DFT results

Task: estimate the r²SCAN result for hexagonal RuCoSr6Si (No. 194).
Answer: net magnetic moment per formula unit 0.00 μB

Q: What does r²SCAN give for trigonal AlFe5S8 (No. 156)?
A: The net magnetic moment per formula unit is 0.00 μB.

Q: What does r2SCAN+U give for tetragonal Ni2ZnO4 (No. 141) (remark: the magnetic order is undecided)?
A: The net magnetic moment per formula unit is 2.00 μB.

Task: estimate the HSEsol result for tetragonal InHg2AgTe4 (No. 121).
Answer: net magnetic moment per formula unit 0.00 μB

Task: estimate the r2SCAN+rVV10 result for orthorhombic RhAs (No. 62).
Answer: net magnetic moment per formula unit 0.00 μB

Task: estimate the r2SCAN+U+rVV10 result for monoclinic CrInK2Br6 (No. 14).
Answer: net magnetic moment per formula unit 0.00 μB

Task: estimate the r²SCAN result for monoclinic Pd8SbAs2 (No. 12).
Answer: net magnetic moment per formula unit 0.00 μB

Task: estimate the GGA-PBEsol result for VIrO4 (Cmmm).
Answer: net magnetic moment per formula unit 0.58 μB

Task: estimate the r²SCAN result for orthorhombic UBaO4 (No. 57).
Answer: net magnetic moment per formula unit 0.00 μB

Q: What does mBEEF give for cubic IrCs2F6 (No. 225) (remark: another spin order may be lower)?
A: The net magnetic moment per formula unit is 1.00 μB.

Task: estimate the LDA result for ZrV2Te4 (C2/m).
Answer: net magnetic moment per formula unit 0.00 μB

Q: What does r2SCAN+rVV10 give for orthorhombic Mn2KSbSe (No. 63)?
A: The net magnetic moment per formula unit is 0.00 μB.

Q: What does r²SCAN give for LaZr4Zn8 (P6/mmm)?
A: The net magnetic moment per formula unit is 0.00 μB.

Task: estimate the r²SCAN result for orthorhombic BaB4N5H (No. 62).
Answer: net magnetic moment per formula unit 0.00 μB

Q: What does GGA-PBE give for tetragonal Ir4LiRbB4 (No. 123)?
A: The net magnetic moment per formula unit is 0.00 μB.

Task: estimate the r²SCAN result for rhombohedral Ga3Co4Mn (No. 166).
Answer: net magnetic moment per formula unit 0.00 μB